crystal; symmetry; system; functional; remark; result
hexagonal ZrBeB (zirconium beryllium boride); P6̄m2, no. 187; -; r2SCAN; -; formation energy -0.63 eV per atom
monolayer Bi₂Te₃/TaSe₂ interface; -; -; r²SCAN+rVV10; -; "unrelaxed work of adhesion 0.272 J m-2; monolayer–substrate separation 3.42 Å; contact work function 5.62 eV; vacuum level (VL) shift due to the added sheet -0.273 eV"
TlIn2AcI6; R3; -; r²SCAN+rVV10; -; formation energy -1.00 eV per atom
monoclinic BaCaCrF₇ (barium calcium chromium fluoride); P2/c, no. 13; (111) facet, terminated by F (out of 3 F), with 4 F, 2 F (out of 3 F) and CrF beneath; r²SCAN+U; -; local moment on the chromium atoms nearest the surface 2.29 Bohr magnetons
A15-type GeV₃; -; spin polarisation off; r2SCAN; -; "shear modulus G 55.7 GPa; Young's modulus E 153 GPa"
Fe2SbAs3; Pm; -; r2SCAN; -; "d ln M/d ln V 2.69; modulus of hydrostatic compression 92.7 GPa"
tetragonal Mg-Cu-Ag compound MgCuAg; P4/nmm, no. 129; -; r2SCAN; -; "partial DOS of Cu 3d states at E_F per eV and Cu atom 0.072; partial DOS of Ag 4d states at E_F per eV and Ag atom 0.031"
monoclinic BeTlCl₃ (beryllium thallium chloride); C2/m, no. 12; (110) facet, 13.5 Å thick film; r2SCAN; -; surface IP 7.22 eV
rhombohedral KAg₂CrCl₆ (potassium silver chromium chloride); R3, no. 146; -; r²SCAN+U+rVV10; -; "effective valence band density of states (300 K) 4.6e+20 per cm³; energy separation to the next valence band of the same spin 0.00 eV; depth of the opposite-spin valence-band top below the VBM 0.03 eV"
cubic Zr-Pd-Cu-In compound ZrPdCuIn; F4̄3m, no. 216; -; r2SCAN; -; volume 17.1 Å³/atom
crystalline TaTi/a-ZrO₂, with 7 interfacial O atoms per nm²; -; -; r2SCAN; a learned potential made the glass; "electrode work function (WF) after interface cleavage 4.377 eV; unrelaxed W_sep 2.764 J m-2"
hexagonal BiC₂SbTi₄; P6̄m2, no. 187; -; r2SCAN; -; "nearest-neighbour Ti–C distance 2.15 Å; nearest-neighbour Ti–Sb distance 2.89 Å; nearest-neighbour Ti–Bi distance 3.02 Å"
monoclinic RaSn₂Cl₆ (radium tin chloride); C2/m, no. 12; -; r²SCAN+rVV10; -; "electron effective mass m_e* along the b direction 0.26 m₀; electron effective mass in a direction tilted 3 degrees from the a axis 1.0 m₀; electron effective mass at 3° from c* 12 m₀"
InP (indium phosphide); -; biaxial ε_∥ = -2%, (110) plane; CHGNet 0.3.0 (machine-learned potential); -; lowest Γ-point phonon frequency excluding acoustic modes (imaginary reported as negative) 184.7 cm^-1
Ti2VSiP5; C2/m; -; r²SCAN+rVV10; -; net magnetic moment μ 0.00 μB per atom
orthorhombic Y-In-Ga compound Y₅In₂Ga; Pbam, no. 55; -; r2SCAN; -; "⟨q_Bader⟩(Y) 1.35 e; ⟨q_Bader⟩(In) -2.17 e; ⟨q_Bader⟩(Ga) -2.40 e"